At the r²SCAN level, the P 2p core level of ordered GaAs₀.₇₅P₀.₂₅ in #215 (reference: CoP, in space group 62) shows an EB referred to the valence-band maximum (VBM) of 128.21 eV, a binding energy shift ΔEB of -1.29 eV, a core-level binding energy shift due to initial-state effects of -1.67 eV and a final-state contribution to the core-level shift of 0.37 eV.

At the HSE06 level, Pd₃Au₂Ga₂ in #12 shows a theoretical bandgap of 0.00 eV.

According to r2SCAN+U, In₂PuCl₆ in #14 has a n(Cl 3p) per atom summed over filled states of 5.3 and a normalized first moment of the occupied Cl 3p projected density of states about the VBM of -2.39 eV.

At the r²SCAN level, Y₂PtGe₂ in #127 shows an unscreened plasma frequency of 2.43 eV, a root mean square (RMS) electron velocity on the Fermi surface of 3.32 ×10⁵ m/s, a ρ0λ product of 31.6 ×10⁻¹⁶ Ω m², a smallest intraband plasma frequency of 2.32 eV, a max. plasma freq. of 2.63 eV and a figure of merit ρλ along the optimal transport axis of 24.7 ×10⁻¹⁶ Ω m².

According to r2SCAN with HSE06 band edges, the V_O defect in CaTa₂O(P₄O₁₃)(P₂O₇) in #12 (lattice site 4i, frac. coords [0.28, 0, 0.46]) (remark: further charges may be stable) has a zero-phonon line for hole capture in charge state +1 of 3.59 eV, an E_rel (h⁺ capture at q = +1) of 1.58 eV, an average phonon energy for hole capture in charge state +1 of 88 meV, a classical barrier for nonradiative hole capture in charge state +1 of 0.64 eV, a PL band maximum ħω_max for radiative capture of a VBM hole in charge state +1 of 2.01 eV and a full width at half maximum of the emission band at 300 K for hole capture at charge +1 of 0.91 eV.

According to r²SCAN, Sc₃TiRh₄ in #123 has a volume per atom of 16.1 Å3/atom.

At the HSE06+D3(BJ) level, TaTi₂S₂Se₄ in #8 shows a theoretical bandgap of 0.00 eV.

According to r2SCAN+SOC, strontium metasilicate in #19 has a r2SCAN Eg w/ SOC of 5.44 eV.

According to r²SCAN, Ni14GaSn in P4/mmm has a Ni–Ni nearest-neighbor distance of 2.43 Å, a first-neighbor distance r(Ni–Ga) of 2.52 Å and a first-neighbor distance r(Ni–Sn) of 2.52 Å.

At the r2SCAN+rVV10 level, cubic BaF₂ (110)/cubic HfO₂ (110) shows an interface separation energy of 1.09 J/m2, a minimum interfacial distance of 2.12 Å and an interfacial dipole shift of -2.23 eV.

According to r2SCAN+rVV10, BaSrMgSb₂ in #36 (T = 600 K) has a lattice component of thermal conductivity (κl) of 0.97 W/mK, an isotopically pure lattice thermal conductivity of 0.98 W/mK, a lattice thermal conductivity at a grain size of 100 nm of 0.81 W/mK, a lattice thermal diffusivity αL of 0.84 mm²/s, a constant-volume heat capacity of 1.16 MJ/(m³ K) and a Cv-weighted anharmonic phonon linewidth as % of frequency of 3.3.

At the r²SCAN level, YInO3 in P63cm shows an electronic contribution to the dielectric constant of 4.05, an ionic dielectric constant ε_ion of 8.58, an optical index n of 2.01, a linear birefringence of 0.029, a sub-bandgap reflectance of 0.113 and an electronic polarizability of 8.43 Å³ per formula unit.